DFT results

With PBEsol, we obtain for Cd3AlB8 [P6/mmm] a unit-cell volume of 123.3 Å³ and a number of atoms in the cell of 12.